| compound | space group | theory | result |
|---|---|---|---|
| triclinic NiY₆Br₁₀ | P-1, #2 | r²SCAN+rVV10 shifted to the HSE06 gap | index of refraction at 589 nm for light polarized 45° from the c-axis 1.57; principal refractive index at 589 nm (42° from a) 1.79; principal refractive index at 589 nm (30° from b) 1.75 |
| tetragonal InHg₂Ca₃ | P4/mmm, #123 | DFT-r2SCAN | lightness in the CIE L*a*b* color space 82; CIE a* 6; CIELAB b* 7; CIELAB chroma 9 |